Computed values

NaAlTe₂ (space group I4/mcm, no. 140); r2SCAN+rVV10; pressure derivative of the band gap -29.1 meV/GPa; computed volume deformation potential of the band gap a_V 0.76 eV; computed volume deformation potential of the minimum direct band gap 0.62 eV; bulk modulus B 26.1 GPa
MgAl₂Te₄ (space group I-4, no. 82); r2SCAN+rVV10; pressure derivative of the band gap -72.3 meV/GPa; computed volume deformation potential of the band gap a_V 2.30 eV; bulk modulus B 31.8 GPa
Fr2RbInF6 (space group Fm-3m); r2SCAN meta-GGA; pressure derivative of the band gap 80.3 meV/GPa; computed volume deformation potential of the band gap a_V -2.80 eV; computed volume deformation potential of the minimum direct band gap -4.85 eV; bulk modulus B 34.8 GPa
Cu₄CoGe₂S₇ (space group C2, no. 5); r2SCAN meta-GGA; pressure derivative of the band gap -2.1 meV/GPa; computed volume deformation potential of the band gap a_V 0.17 eV; computed volume deformation potential of the minimum direct band gap 1.19 eV; relative change in magnetic moment per unit volumetric strain, (dM/M)/(dV/V) 0.20; bulk modulus B 83.4 GPa
YMoO₃ (space group Pnma, no. 62); r2SCAN+U; pressure derivative of the band gap -24.8 meV/GPa; computed volume deformation potential of the band gap a_V 4.48 eV; computed volume deformation potential of the minimum direct band gap 4.48 eV; relative change in magnetic moment per unit volumetric strain, (dM/M)/(dV/V) 0.31; bulk modulus B 181 GPa
CaGd₂O₄ (space group Cmcm, no. 63); r2SCAN meta-GGA; pressure derivative of the band gap -24.1 meV/GPa; computed volume deformation potential of the band gap a_V 2.92 eV; computed volume deformation potential of the minimum direct band gap 3.38 eV; relative change in magnetic moment per unit volumetric strain, (dM/M)/(dV/V) 0.02; bulk modulus B 122 GPa
CaIrF₆ (space group R-3, no. 148); r2SCAN meta-GGA; pressure derivative of the band gap -4.5 meV/GPa; computed volume deformation potential of the band gap a_V 0.05 eV; computed volume deformation potential of the minimum direct band gap 0.25 eV; relative change in magnetic moment per unit volumetric strain, (dM/M)/(dV/V) 0.01; bulk modulus B 12.1 GPa
Fe₂O₂(TeO₃) (space group P2₁/c, no. 14); r2SCAN+U; pressure derivative of the band gap 1.6 meV/GPa; computed volume deformation potential of the band gap a_V -0.17 eV; computed volume deformation potential of the minimum direct band gap -0.05 eV; relative change in magnetic moment per unit volumetric strain, (dM/M)/(dV/V) 0.07; bulk modulus B 102 GPa
β-TiBr₃ (space group P6₃/mcm, no. 193); r2SCAN+U+rVV10; pressure derivative of the band gap -26.6 meV/GPa; computed volume deformation potential of the band gap a_V 0.36 eV; computed volume deformation potential of the minimum direct band gap 0.36 eV; relative change in magnetic moment per unit volumetric strain, (dM/M)/(dV/V) 0.21; bulk modulus B 13.5 GPa
SbOCl (space group P21/c); r2SCAN meta-GGA; pressure derivative of the band gap -39.3 meV/GPa; computed volume deformation potential of the band gap a_V 0.62 eV; computed volume deformation potential of the minimum direct band gap 0.41 eV; bulk modulus B 15.9 GPa
C₅H₈N₄O₄ (space group Cc, no. 9); r2SCAN+rVV10; pressure derivative of the band gap -112 meV/GPa; computed volume deformation potential of the band gap a_V 2.20 eV; computed volume deformation potential of the minimum direct band gap 2.20 eV; bulk modulus B 19.6 GPa
RbBe₄(BO₃)₃ (space group Pnma, no. 62); r2SCAN meta-GGA; pressure derivative of the band gap 159 meV/GPa; computed volume deformation potential of the band gap a_V -8.06 eV; computed volume deformation potential of the minimum direct band gap -8.70 eV; bulk modulus B 50.8 GPa
PrHo₃S₆ (space group P2₁/m, no. 11); r2SCAN meta-GGA (remark: 4f levels left out); pressure derivative of the band gap -36.6 meV/GPa; computed volume deformation potential of the band gap a_V 2.87 eV; computed volume deformation potential of the minimum direct band gap 2.87 eV; bulk modulus B 78.3 GPa
BaCuAsS4 (space group I-4); r2SCAN+rVV10; pressure derivative of the band gap -37.0 meV/GPa; computed volume deformation potential of the band gap a_V 1.19 eV; computed volume deformation potential of the minimum direct band gap 1.19 eV; bulk modulus B 32.1 GPa
CaHfO₃ (space group Imma, no. 74); r2SCAN meta-GGA; pressure derivative of the band gap 7.9 meV/GPa; computed volume deformation potential of the band gap a_V -1.36 eV; computed volume deformation potential of the minimum direct band gap -1.36 eV; bulk modulus B 174 GPa
CsPbPO₄ (space group Pnma, no. 62); r2SCAN meta-GGA; pressure derivative of the band gap -19.7 meV/GPa; computed volume deformation potential of the band gap a_V 0.47 eV; computed volume deformation potential of the minimum direct band gap -0.34 eV; bulk modulus B 24.0 GPa
Cs4FeO4 (space group P21/c); r2SCAN+U; pressure derivative of the band gap 39.1 meV/GPa; computed volume deformation potential of the band gap a_V -0.87 eV; computed volume deformation potential of the minimum direct band gap -0.89 eV; relative change in magnetic moment per unit volumetric strain, (dM/M)/(dV/V) 0.06; bulk modulus B 22.2 GPa
BaLaCuSe2S (space group Cmcm); r2SCAN+rVV10; pressure derivative of the band gap -30.7 meV/GPa; computed volume deformation potential of the band gap a_V 1.59 eV; computed volume deformation potential of the minimum direct band gap 0.25 eV; bulk modulus B 51.7 GPa
Cs₂LiScCl₆ (space group R-3m, no. 166); r2SCAN+rVV10; pressure derivative of the band gap 8.9 meV/GPa; computed volume deformation potential of the band gap a_V -0.22 eV; computed volume deformation potential of the minimum direct band gap -0.22 eV; bulk modulus B 24.2 GPa
BaSc₂S₄ (space group Cmcm, no. 63); r2SCAN meta-GGA; pressure derivative of the band gap -40.0 meV/GPa; computed volume deformation potential of the band gap a_V 2.84 eV; computed volume deformation potential of the minimum direct band gap 2.54 eV; bulk modulus B 71.2 GPa
CsIO3 (space group R3m); r2SCAN meta-GGA; pressure derivative of the band gap -146 meV/GPa; computed volume deformation potential of the band gap a_V 3.33 eV; computed volume deformation potential of the minimum direct band gap 3.33 eV; bulk modulus B 22.8 GPa
CsDy₂Ag₃Te₅ (space group Cmcm, no. 63); r2SCAN+rVV10 (remark: 4f levels left out); pressure derivative of the band gap -75.1 meV/GPa; computed volume deformation potential of the band gap a_V 2.91 eV; computed volume deformation potential of the minimum direct band gap 2.27 eV; bulk modulus B 38.8 GPa
Li10PbSi2O10 (space group C2/m); r2SCAN meta-GGA; pressure derivative of the band gap -5.0 meV/GPa; computed volume deformation potential of the band gap a_V 0.38 eV; computed volume deformation potential of the minimum direct band gap 0.38 eV; bulk modulus B 76.2 GPa
BaSbF₅ (space group Pbcm, no. 57); r2SCAN meta-GGA; pressure derivative of the band gap -10.3 meV/GPa; computed volume deformation potential of the band gap a_V 0.31 eV; computed volume deformation potential of the minimum direct band gap -0.61 eV; bulk modulus B 29.9 GPa
BaAgScTe₂Se (space group Cmcm, no. 63); r2SCAN+rVV10; pressure derivative of the band gap -46.6 meV/GPa; computed volume deformation potential of the band gap a_V 2.20 eV; computed volume deformation potential of the minimum direct band gap 1.57 eV; bulk modulus B 47.3 GPa
Ca4Fe3CrO10 (space group P21/c); r2SCAN+U; pressure derivative of the band gap -16.9 meV/GPa; computed volume deformation potential of the band gap a_V 2.37 eV; computed volume deformation potential of the minimum direct band gap 2.37 eV; relative change in magnetic moment per unit volumetric strain, (dM/M)/(dV/V) 0.13; bulk modulus B 140 GPa
Ag₂SnF₈ (space group C2/m, no. 12); r2SCAN meta-GGA; pressure derivative of the band gap -28.2 meV/GPa; computed volume deformation potential of the band gap a_V 1.14 eV; computed volume deformation potential of the minimum direct band gap 1.16 eV; relative change in magnetic moment per unit volumetric strain, (dM/M)/(dV/V) 0.13; bulk modulus B 40.4 GPa
Au₂InAlTe₄ (space group I-4, no. 82); r2SCAN+rVV10; pressure derivative of the band gap 73.9 meV/GPa; computed volume deformation potential of the band gap a_V -4.08 eV; computed volume deformation potential of the minimum direct band gap -4.08 eV; bulk modulus B 55.2 GPa
MnAl₂Se₃S (space group P1, no. 1); r2SCAN meta-GGA; pressure derivative of the band gap -48.6 meV/GPa; computed volume deformation potential of the band gap a_V 1.96 eV; relative change in magnetic moment per unit volumetric strain, (dM/M)/(dV/V) 0.04; bulk modulus B 40.3 GPa
C₁₂H₈FeN₄S₂ (space group C2/c, no. 15); r2SCAN+rVV10; pressure derivative of the band gap -72.8 meV/GPa; computed volume deformation potential of the band gap a_V 0.92 eV; computed volume deformation potential of the minimum direct band gap 0.46 eV; bulk modulus B 12.6 GPa
GaPO₂S₂ (space group C2, no. 5); r2SCAN meta-GGA; pressure derivative of the band gap 14.8 meV/GPa; computed volume deformation potential of the band gap a_V -0.44 eV; computed volume deformation potential of the minimum direct band gap -0.70 eV; bulk modulus B 29.9 GPa
C₁₅H₁₅NO₂ (space group P-1, no. 2); r2SCAN+rVV10; pressure derivative of the band gap -7.2 meV/GPa; computed volume deformation potential of the band gap a_V 0.09 eV; computed volume deformation potential of the minimum direct band gap 0.08 eV; bulk modulus B 12.5 GPa